Computed values

Within r²SCAN0, Mg3HgTe4 [P-43m, No. 215] is found to have a volume of the unit cell of 269.5 Å³ and a number of formula units Z of 1.

Ag2Au5 [C2/c, No. 15] was studied in r²SCAN, where its volume of the unit cell equals 489.7 Å³, its number of formula units Z equals 4 and its volume per atom equals 17.49 Å³.

SiSn [F-43m, No. 216] was studied in PBEsol, where its volume of the unit cell equals 215.6 Å³ and its number of atoms in the cell equals 8.

LaScSi [I4/mmm, No. 139] was studied in PET-OMAD-S (machine-learned potential), where its volume of the unit cell equals 291.8 Å³ and its number of atoms in the cell equals 12.

LaOs4Sb12 [Im-3] was studied in MACE-MPA-0 (machine-learned potential), where its volume of the unit cell (34 atoms) equals 832.0 Å³ and its volume per atom equals 24.47 Å³.

Within optB88-vdW, Ca3Cd4 [Immm, No. 71] is found to have a volume of the unit cell (Z = 2) of 381.1 Å³.

Within LDA, C40 VSi2 [P6222] is found to have a volume of the unit cell (Z = 3) of 110.3 Å³.

Hf3TaCN3 [P4/mmm, No. 123] was studied in LDA, where its volume of the unit cell equals 88.53 Å³ and its number of formula units Z equals 1.

Ca5Pb2O8 [Immm, No. 71] was studied in HSE06, where its volume of the unit cell (30 atoms) equals 460.2 Å³.

Within LDA, tetragonal lead titanate is found to have a volume of the unit cell (Z = 1) of 60.62 Å³ and a volume per atom of 12.12 Å³.

LiBi2NbO6 [P21/c] was studied in PBEsol, where its volume of the unit cell (Z = 2) equals 251.6 Å³ and its volume per atom equals 12.58 Å³.

Within r²SCAN+rVV10, Cs2RbIrCl6 [Fm-3m] is found to have a volume of the unit cell of 1234 Å³ and a number of atoms in the cell of 40.

Within PBEsol, AlAs (aluminum arsenide) [P4_2/mnm, No. 136] is found to have a volume of the unit cell (Z = 4) of 191.7 Å³.

K2HfH2F4 [Amm2, No. 38] was studied in PBEsol, where its volume of the unit cell equals 231.7 Å³ and its number of formula units Z equals 2.

Within HSE06, LuC2 (lutetium dicarbide) [C2/c, No. 15] is found to have a volume of the unit cell (Z = 4) of 156.3 Å³.

Within r²SCAN, BaSr2MgAg2 [I4mm] is found to have a volume of the unit cell of 803.0 Å³, a number of atoms in the cell of 24 and a volume per atom of 33.46 Å³.